Calculated properties

1. monoclinic Ba₈Mg₂Ag (C2/m, monoclinic): r2SCAN compression modulus 12 GPa
2. trigonal ScAl₂Ge₂ (P3̄m1, trigonal): r2SCAN compression modulus 81 GPa
3. monoclinic NiPtP₄ (P2₁/c, monoclinic): r2SCAN compression modulus 168 GPa
4. hexagonal Nb₂AuAl₃ (P6₃/mmc, hexagonal): r2SCAN compression modulus 166 GPa